| formula | symmetry | system | functional | remark | result |
|---|---|---|---|---|---|
| HfZr$_2$Rh$_2$PdAl$_3$ | Amm2, No. 38 | - | r2SCAN | - | interband contribution to ε$_2$ at 3 eV 15; interband contribution to ε$_2$ at 5 eV 10 |
| BaAgIn$_2$Ge | Imm2, No. 44 | - | r2SCAN | - | interband contribution to ε$_2$ at 0.5 eV 35; interband contribution to ε$_2$ at 0.75 eV 24; interband contribution to ε$_2$ at 1 eV 30; interband contribution to ε$_2$ at 1.25 eV 20; interband contribution to ε$_2$ at 1.5 eV 19; interband contribution to ε$_2$ at 2 eV 23 |
| Cu2BiBSe4 | Ama2 | - | PET-OMat-S (machine-learned potential) | - | cell volume per atom 23 Å³ per atom |
| barite-type KClO$_4$ | - | - | r2SCAN | - | upper limit of the phonon spectrum 1204 1/cm; maximum ω$_{LO}$(Γ) 1204 1/cm; centroid of the phonon DOS 445 1/cm; θ$_D$ (from mean phonon frequency) 853 K; largest phonon DOS gap 312 1/cm; zero-point energy 82.7 meV atom⁻¹ |
| Sc$_4$SiTe$_3$ | P2/c, No. 13 | - | HSE06 with spin-orbit coupling | - | k-space distance between the Weyl points nearest E$_F$ (HSE06) 0.00 Å⁻¹; base-10 logarithm of the electron carrier concentration per cubic centimeter at 300 K, calculated with the HSE06 hybrid functional 21.29 |
| Ba$_3$PtAl$_{10}$O$_{20}$ | C2/m, No. 12 | - | r2SCAN | - | pressure shift rate of the highest-frequency vibrational mode 5.3 cm-1/GPa; mode gamma of the highest-energy phonon 0.74; minimum of −∂ln ω$_i$/∂ln V over modes with ω$_i$ ≥ 50 cm-1 -0.3; modulus of volume elasticity 131 GPa |
| SiAs | Fd-3m | - | r2SCAN | - | ε$_{elec}$ from r2SCAN 4.50 |
| NaLi$_2$PuBr$_8$ | P$\bar{1}$, No. 2 | - | r2SCAN+rVV10 | - | DOS effective mass m$_d$* of the conduction band 22 m₀; CB effective density of states at 300 K 2.6e+21 cm^-3; splitting between the lowest CB and the next like-spin CB 0.08 eV; hole mass 5.2 m₀; density of states effective mass of holes 5.0 m₀; 300 K effective density of valence-band states N$_V$ 2.8e+20 cm^-3 |
| MnPt5Zn6 | Cmmm | - | r2SCAN | - | elastic tensor component C$_{44}$ 78.5 GPa; elastic tensor component C$_{55}$ 86.7 GPa; elastic tensor component C$_{66}$ 98.3 GPa |
| CaSeO4 | P6422 | - | r2SCAN | - | zz component of the O electric-field-gradient tensor in its principal axis system 16.7 ×10²¹ V/m²; asymmetry parameter η of the O EFG tensor 0.09; abs(C$_Q$) for O 10.3 MHz; O NQR frequency ν$_{NQR}$ (highest line) 3.10 MHz |
| Ti$_2$FeGa | P4/mmm, No. 123 | - | r2SCAN | - | zz component of the Ti electric-field-gradient tensor in its principal axis system -0.03 ×10²¹ V/m²; zz component of the Fe electric-field-gradient tensor in its principal axis system 0.93 ×10²¹ V/m²; asymmetry parameter η of the Fe EFG tensor 0.00; zz component of the Ga electric-field-gradient tensor in its principal axis system -3.31 ×10²¹ V/m²; asymmetry parameter η of the Ga EFG tensor 0.00; abs(C$_Q$) for Ga 13.7 MHz |
| YScP2 | P4/mmm | - | r2SCAN | - | formation energy from the elements -1.7 eV per atom |
| L12 CrPt$_3$ | - | - | r2SCAN | - | formation energy from the elements -0.3 eV per atom |
| LiMg | Fd$\bar{3}$m, No. 227 | spin-orbit: if heavy | r2SCAN | - | ω$_{ln}$ 18.2 meV; r2SCAN λ⟨ω²⟩ with spin-orbit correction where applied 192 meV² |
| HfCdB | R$\bar{3}$m, No. 166 | - | r2SCAN | - | formation energy from the elements -0.6 eV per atom |
| La2NbO5 | I4/m | - | r2SCAN | - | hydrostatic pressure coefficient of the energy gap -18.1 meV/GPa; computed derivative of the band gap with respect to ln V 2.32 eV; computed derivative of the smallest direct gap with respect to ln V 2.27 eV; bulk modulus B 128 GPa |
| LaPtAu$_2$ | C2/c, No. 15 | - | r2SCAN | elastically unstable | elastic tensor component C$_{11}$ 144 GPa; elastic tensor component C$_{12}$ 81.5 GPa; elastic tensor component C$_{13}$ 106 GPa; elastic tensor component C$_{22}$ 157 GPa; elastic tensor component C$_{23}$ 87.9 GPa; elastic tensor component C$_{33}$ 159 GPa |
| B$_{0.4}$Mo$_{0.31}$W$_{0.19}$Si$_{0.1}$ glass | - | - | r2SCAN | a learned potential made the glass; not converged | Seebeck coefficient (300 K) -4.1 uV/K |
| Nb$_3$TeCl$_7$ homobilayer | - | - | r2SCAN+rVV10 | this method failed a lab check: normal stiffness | normal stiffness K$_n$ 54.3 GPa/nm |
| Co$_2$TiSi$_2$ | I4/mmm, No. 139 | - | r2SCAN+rVV10 | - | density of states within about 0.2 eV of the Fermi energy 0.488 states/eV per atom |
| NiPtP4 | P21/c | - | HSE06 | - | computed band-gap energy 0.3 eV |
| ordered BaGe$_{0.5}$Si$_{1.5}$ | Fmmm, No. 69 | - | r2SCAN | - | worst-axis resistivity scaling figure of merit ρ$_0$ × λ 52.6 ×10⁻¹⁶ Ω m² |
| ordered Sc$_{0.4}$Ga$_{0.6}$N | Imm2, No. 44 | - | DD-r2SCANH | - | computed band-gap energy 4.1 eV |
| CaAuP | P63/mmc | holes | r2SCAN+SOC | The undoped crystal's own electrons and holes change the coefficient by 10 μV/K or more up to 10²⁰ per cm³ at 300 K, up to 10²⁰ at 600 K and up to 10²⁰ at 900 K, and the second set's often at heavier doping and lower temperature too. Those values, of which some even have their sign reversed, hang on the overlap, and on giving electrons and holes the same relaxation time. r2SCAN can close a real gap | absolute Seebeck coefficient S(T = 600 K) at doping level N = 1e+18 cm⁻³ -27 uV/K; absolute Seebeck coefficient S(T = 600 K) at doping level N = 1e+19 cm⁻³ -25 uV/K; absolute Seebeck coefficient S(T = 600 K) at doping level N = 1e+20 cm⁻³ -7 uV/K; absolute Seebeck coefficient S(T = 600 K) at doping level N = 1e+21 cm⁻³ 36 uV/K |
| Ni$_7$AlSb$_2$P$_2$ | I4/mmm, No. 139 | - | r2SCAN | - | DOS at E$_F$ with SOC 0.27 per eV per atom |
| Cs$_3$Au$_2$Cl | P4/mmm, No. 123 | - | rMS-RPBEl | - | computed band-gap energy 2.1 eV |
| Cs$_3$InS$_3$ | C2/m, No. 12 | - | r2SCAN+SOC | - | valence-band spin-splitting energy 0.00 meV; α (VB spin splitting) 0.00 eV Å; magnitude of the conduction-band spin splitting 0.00 meV; spin-splitting parameter α of the conduction band 0.00 eV Å |
| C$_{13}$H$_{11}$BrF$_3$NO$_4$ | P$\bar{1}$, No. 2 | - | r2SCAN+rVV10 shifted to the HSE06 gap | - | RI (long-wavelength limit) 1.68; electronic part of the relative permittivity (ε$_{el}$) 2.81; n at 589 nm 1.71; Δn (long-wavelength limit) 0.243; optical anisotropy Δn (589 nm) 0.274; constringence 26 |
| TlCaMnBr6 | P-3 | - | r2SCAN+U+rVV10 | - | computed min. direct gap 0.71 eV; bandgap calculated with spin–orbit coupling (SOC) 0.63 eV |
| Cs6HBr5 | C2/m | - | r2SCAN+rVV10 | - | DOS effective mass m$_d$* of the conduction band 0.69 m₀; CB effective density of states at 300 K 1.4e+19 cm^-3; energy separation between the two lowest conduction bands 0.58 eV; hole mass 41 m₀; density of states effective mass of holes 17 m₀; 300 K effective density of valence-band states N$_V$ 1.8e+21 cm^-3 |
| (11$\bar{2}$0)-oriented CsSrBr$_3$ surface | R3c, No. 161 | slab thickness = 16.7 Å | r2SCAN | - | computed direct band gap 4.883 eV |
| YScMnNiIr | Cc, No. 9 | - | r2SCAN | - | maximum local magnetic moment 3.70 μB; μ$_{0M}$ 0.00 T; magnitude of the spin polarization at the Fermi level 0.00 %; energy gain of the FM state over the most stable alternative spin configuration -21 meV per magnetic atom |